Simulation summary

Mg2ZrNbN4 (space group P2/m) by r2SCAN -> states at the Fermi level 0.22 per eV per atom
LaMo6Se4S4 (space group P1) by r2SCAN -> nearest neighbours (Mo–S) 2.40 Å, nearest neighbours (Mo–Se) 2.56 Å, nearest neighbours (La–S) 2.83 Å
Ca5Pd4Ag (space group P4/mmm) by r2SCAN -> elastic constant (C11) 90.7 GPa, elastic constant (C12) 40.9 GPa, elastic constant (C13) 38.3 GPa, elastic constant (C33) 87.0 GPa, elastic constant (C44) 26.0 GPa, elastic constant (C66) 25.5 GPa
cubic Sc2O3 (space group Ia-3), oxygen divacancy (V_O–V_O) by r2SCAN -> transition level above valence band (+4/+3) 2.23 eV, transition level above valence band (+3/+2) 2.46 eV, transition level above valence band (+2/+1) 2.95 eV, transition level above valence band (+1/0) 3.65 eV, transition level above valence band (0/-1) 4.35 eV
Mg2TiO2(BO3) (space group Pbam) by r2SCAN -> formation energy -2.97 eV per atom
MgZn5Te6 (space group P-31m) by PBEsol -> calculated band gap 0.00 eV
HfTi3Nb2Sb2 (space group Pmm2) by PBEsol -> shear modulus 32 GPa, Young's modulus 88 GPa
MgAgAl (space group Amm2) by r2SCAN -> net magnetic moment 0.00 μB per atom
NdRu2Si2 (space group I4/mmm) by PBEsol -> density of states within about 0.4 eV of the Fermi level 1.518 states/eV per atom, spin polarisation near the Fermi level 66.90 %, largest spin moment on one atom 2.960 μB [measured: ordered moment 3.23 μB (for Nd)]
PbFCl-type YSF by B3PW91 -> calculated smallest direct gap 2.671 eV
UFe2Si2 (space group I4/mmm) by r2SCAN -> formation energy -0.42 eV per atom
NaOH·H2O (space group Pbca) by r²SCAN+rVV10 -> rms displacement along one axis at 298 K (Na) 0.136 Å, rms displacement along one axis at 298 K (O) 0.141 Å, rms displacement along one axis at 298 K (H) 0.173 Å